crystal, space group, method, result
rhombohedral Sn4GeTe4Se, R3m, r²SCAN+rVV10 and r²SCAN, maximum longitudinal piezoelectric stress coefficient 10.3 C/m2; absolute value of the hydrostatic piezoelectric modulus d_h 73.0 pC/N; maximum longitudinal piezoelectric voltage coefficient g_33* 99.3 mV m/N; largest electromechanical coupling k_t² 43.7 %; maximum thickness-shear-mode (TSM) coupling coefficient k² 66.1 %
rhombohedral VAg3SeS3, R3m, r²SCAN+rVV10 and r²SCAN, maximum longitudinal piezoelectric stress coefficient 0.08 C/m2; piezoelectric coefficient d_33 maximized over crystal orientation 8.4 pC/N; maximum shear piezoelectric coefficient d 14.3 pC/N; absolute value of the hydrostatic piezoelectric modulus d_h 1.0 pC/N; maximum longitudinal piezoelectric voltage coefficient g_33* 157 mV m/N; largest electromechanical coupling k_t² 0.4 %